DFT results

* InTi3S6 (P-3m1): r2SCAN+rVV10 colour CIELAB (L*) 71, colour CIELAB (a*) -2, colour CIELAB (b*) 11, colour CIELAB (C*) 11
* Sc<sub>2</sub>TiO<sub>5</sub> (Cmc2<sub>1</sub>, No. 36), V<sub>Ti</sub> center: the study of a defect (r2SCAN, against HSE06's band edges) defect's formation energy in mid-gap, under the growth that favours it 5.32 eV
* Fe2S2SeTe (Pm), P = 8 GPa: PET-OMat-S (machine-learned potential) volume 15.6 Å³/atom
* LaPdGa<sub>2</sub>Si (Imm2, No. 44): r²SCAN volume 19.0 Å³/atom
* amorphous Si<sub>0.74</sub>Mg<sub>0.17</sub>B<sub>0.09</sub>O<sub>0.66</sub>N<sub>0.75</sub>: r²SCAN (remark: a learned potential made the glass) static dielectric constant 7.398
* Pt<sub>2</sub>Cu<sub>5</sub>Ni (I4/mmm, No. 139), +2% biaxial strain parallel to (100): HSEsol (remark: doubtful: the average over energy may be far from the value at the Fermi level itself, and can even change the other way) density of states within about 0.2 eV of the Fermi level 0.350 states/eV per atom
* Ag<sub>2</sub>InGaO<sub>4</sub> (P-3m1, No. 164), Sr<sub>Ag</sub> center, assuming phase equilibrium with the bulk decomposition products: r2SCAN with HSE06 band edges formation energy with Fermi level in mid gap 1.93 eV
* Y8GeAs4S3 (R-3m): r²SCAN (remark: metallic, and in good metals electrons carry most of the heat) bulk over shear modulus 1.44, longitudinal sound speed 5.57 km/s, transverse sound speed 3.34 km/s, mean sound speed 3.70 km/s, Debye temperature 384 K, minimum lattice thermal conductivity 0.83 W/(m K)
* BaBi<sub>2</sub>S<sub>4</sub> (R-3m, No. 166): LDA lowest optical phonon at the zone centre (negative if imaginary) 34.66 cm⁻¹
* InP, Be<sub>In</sub>-Be<sub>In</sub> pair: HSE06 net spin moment (charge -2) 0 μB
* KSe<sub>3</sub> (C2, No. 5): r2SCAN+rVV10 energy above hull 67 meV/atom, cohesive energy 2.80 eV/atom, density 3.77 g/cm³
* C<sub>6</sub>H<sub>5</sub>BF<sub>2</sub>O<sub>2</sub> (P2<sub>1</sub>/c, No. 14): r2SCAN with spin–orbit coupling r2SCAN gap with the coupling 3.77 eV
* SrCuF<sub>4</sub> (I4/mcm, No. 140), temperature: 300 K: r²SCAN frequency below which heat is carried (50%) 51 cm-1, frequency below which heat is carried (90%) 150 cm-1
* Mn3Rh (Immm): r²SCAN states at the Fermi level per eV per atom of its element (Mn 3d) 0.45, states at the Fermi level per eV per atom of its element (Rh 4d) 0.27
* Pt<sub>4</sub>Zn<sub>3</sub>Ga (Pmmm, No. 47): r²SCAN phonon-limited resistivity at 300 K along the best direction in r2SCAN 3.81 μΩ cm, ratio of the highest to the lowest resistivity by direction in r2SCAN 2.14, phonon-limited resistivity at 77 K by Ziman's formula in r2SCAN 1.12 μΩ cm, rise of the phonon-limited resistivity with temperature at 300 K in r2SCAN 0.345 % per K, Drude lifetime of the electrons at 300 K in r2SCAN 18.8 fs, plasma energy in r2SCAN 6.94 eV
* amorphous As<sub>42</sub>Te<sub>39</sub>Se<sub>19</sub>: r2SCAN+rVV10 (remark: a learned potential made the glass) density 5.137 g/cm³, Young's modulus 18.706 GPa, mean coordination 2.460, mean bond length 2.583 Å, formation energy 0.073 eV/atom